Calculated properties

## YLiAu₄ (R3m), in the unit cell of YPdAu₄
r2SCAN meta-GGA results
basal-plane resistivity due to electron-phonon scattering at room temperature: 74.36 micro-ohm cm
c-axis electron-phonon resistivity at room temperature: 135.0 micro-ohm cm
electron-phonon coupling constant λ: 0.678
electron mean free path (EMFP) at room temperature: 3.340 nm